FrPbF3 in R3m, #160 | r²SCAN+rVV10 | magnetic moment: 0.00 μB/formula unit
CeCu2Si2 in I4/mmm | revPBE (remark: in its own antiferromagnetic order) | magnetic moment: 0.00 μB/formula unit
Co4NiPt in P6/mmm, #191 | r²SCAN | magnetic moment: 9.11 μB/formula unit
CdNiF6 in R-3 | r²SCAN+U | magnetic moment: 0.00 μB/formula unit
BaTlSn in P63/mmc | r²SCAN | magnetic moment: 0.00 μB/formula unit
HoCuSnCl6 in R-3, #148 | r²SCAN (remark: 4f moments left out) | magnetic moment: 0.00 μB/formula unit
CsSrBr3 (cesium strontium bromide) in Pnma, #62 | r²SCAN | magnetic moment: 0.00 μB/formula unit
NaH2S(SeH) in P21, #4 | rev-vdW-DF2 | magnetic moment: 0.00 μB/formula unit
CeHg3 in P63/mmc, #194 | r²SCAN | magnetic moment: 0.00 μB/formula unit
Li4In2O5 in Cmmm, #65 | r²SCAN | magnetic moment: 0.00 μB/formula unit
filled skutterudite LaRu4P12 | LAK | magnetic moment: 0.00 μB/formula unit
Mn2GeO5 in Cmc21, #36 | r²SCAN (remark: another spin order may be lower) | magnetic moment: 8.0 μB/formula unit
Mg4Ni3Pt9 in Pm-3m, #221 | r²SCAN (remark: the magnetic order is undecided) | magnetic moment: 3.44 μB/formula unit
Fe7Ga in I4/mmm, #139 | r²SCAN | magnetic moment: 17.78 μB/formula unit
Fe2AlB2 MAB phase | WC | magnetic moment: 2.52 μB/formula unit
C6H12MnN8O4 in P-1, #2 | r²SCAN+rVV10 | magnetic moment: 0.00 μB/formula unit